Computed values

YSn3 (I4/mmm)
functional: DFT-r2SCAN
hyperbolic bandwidth: 0.00 eV
mean imaginary part of the interband dielectric function from 800 to 2500 nm: 63

Au3Bi2Sb (Cmcm)
functional: r2SCAN+rVV10
hyperbolic bandwidth: 0.00 eV
mean imaginary part of the interband dielectric function from 800 to 2500 nm: 33

Y4Sb2AsTe (P2/m, no. 10)
functional: r2SCAN+rVV10
hyperbolic bandwidth: 0.00 eV
mean imaginary part of the interband dielectric function from 800 to 2500 nm: 2.6

In3ZnMg3 (Cmmm, no. 65)
functional: DFT-r2SCAN
hyperbolic bandwidth: 0.00 eV
mean imaginary part of the interband dielectric function from 800 to 2500 nm: 67